Th₃GeO₈ (I4̄2m, no. 121) was studied in r²SCAN, where its conventional cell volume (24 atoms) equals 340.3 Å³.
RbLa₃Te₄ (P6₃/mmc, no. 194) was studied in r2SCAN+rVV10, where its unit cell volume (16 atoms) equals 590.4 Å³.
Ta3Ru (Pm-3n) was studied in HSE03, where its cell volume V (Z = 2) equals 134.3 Å³.
Ba₂NiO₃ (Cmcm, no. 63) was studied in r2SCAN+U, where its unit-cell volume (Z = 4) equals 425.3 Å³ and its volume per atom equals 17.72 Å³.
Within non-SCC DFTB (tight binding), α-quartz SiO2 (P3121) is found to have a conventional cell volume of 110.7 Å³, a number of atoms in the cell of 9 and a volume per atom of 12.30 Å³.
Within SCAN+rVV10, Ag₂GaSn (P4/mmm, no. 123) is found to have a unit cell volume of 75.91 Å³ and a number of atoms in the cell of 4.
ZnGaAlTeSe₃ (P1, no. 1) was studied in r2SCAN+rVV10, where its unit-cell volume (Z = 1) equals 177.7 Å³.
MnFeCo₂Ni₂GaGe (P4̄m2, no. 115) was studied in r²SCAN, where its unit cell volume (Z = 1) equals 95.52 Å³.
Within r²SCAN, ScTiN (P3m1) is found to have a volume of the conventional unit cell of 42.30 Å³, a number of atoms in the cell of 3 and a volume per atom of 14.10 Å³.
Within HSE12, Ag2AuTlTiTe4 (P-42m) is found to have a volume of the unit cell of 304.6 Å³, a number of atoms in the cell of 9 and a volume per atom of 33.85 Å³.
Within r2SCAN+rVV10, Ga₂TaTe₅ (P2₁/m, no. 11) is found to have a volume of the unit cell (32 atoms) of 975.4 Å³.
Within HSE, BeZnSi₂P₄ (I4̄, no. 82) is found to have a cell volume V of 283.9 Å³ and a number of formula units Z of 2.
Within GGA-PBEsol, NiAlAs (F4̄3m, no. 216) is found to have a volume of the conventional unit cell of 177.0 Å³, a number of atoms in the cell of 12 and a volume per atom of 14.75 Å³.
Within r²SCAN, Mg₃Ga₄Ge₂ (P6̄2m, no. 189) is found to have a volume of the unit cell (9 atoms) of 167.8 Å³.
YMoAlC (I4mm, no. 107) was studied in r²SCAN, where its cell volume equals 131.2 Å³ and its number of formula units Z equals 2.
Within r²SCAN, Ta₂VCo₂Mo (C2/m, no. 12) is found to have a cell volume (Z = 2) of 169.2 Å³.